Calculated properties

## PdSCl4 (space group C2/c)
r2SCAN+rVV10 results
energy above hull: 155 meV/atom
cohesive energy: 2.50 eV/atom
density: 2.03 g/cm³

## La₂RuAl₃ (space group R3̄m)
DFT-r2SCAN results
wavelength (dip in reflectance): 440 nm
reflectance (dip in reflectance): 53 %

## antimonselite (Sb₂Se₃), +2% axial strain in the [001] direction
HSE06+D3 results
calculated smallest direct gap: 1.564 eV
energy relative to the unstrained cell: 0.960 meV/atom
uniaxial stress, positive in tension: 0.557 GPa
expt.: unstrained Sb2Se3 (orthorhombic, Pnma): smallest direct gap = 1.17 eV (298 K)

## Ca₄PdPt₂Ag (space group R3̄m)
DFT-r2SCAN results
calculated band gap: 0.0 eV

## CaFeZr₂N₄ (space group Cmcm)
DFT-r2SCAN results
field gradient Vzz (Ca): 2.05 ×10²¹ V/m²
field gradient's asymmetry (Ca): 0.60
quadrupole coupling size (Ca): 2.02 MHz
highest NQR line (Ca): 0.417 MHz
field gradient Vzz (Fe): 4.14 ×10²¹ V/m²
field gradient's asymmetry (Fe): 0.68

## chalcopyrite CuAlS₂
DFT-HSE06 results
calculated widest gap near the Fermi level: 3.145 eV
calculated gap between filled and empty levels: 3.145 eV
expt.: band gap = 3.5 eV (chalcopyrite, direct)

## melt-quenched amorphous Si₂₄.₄La₁₄.₄O₄₂.₈N₁₈.₄
r2SCAN+rVV10 results
remark: a learned potential made the glass; this method failed its lab check; its conductivities tend to be low
Allen-Feldman thermal conductivity (600 K): 0.804 W/(m K)

## Rb2BeF4 (space group Pnma), holes
r2SCAN+SOC results
remark: The holes are so heavy that they may hop rather than move in bands, which the calculation assumes
Seebeck coefficient at 600 K (doping 1e+18 per cm³): 874 μV/K
Seebeck coefficient at 600 K (doping 1e+19 per cm³): 676 μV/K
Seebeck coefficient at 600 K (doping 1e+20 per cm³): 477 μV/K
Seebeck coefficient at 600 K (doping 1e+21 per cm³): 278 μV/K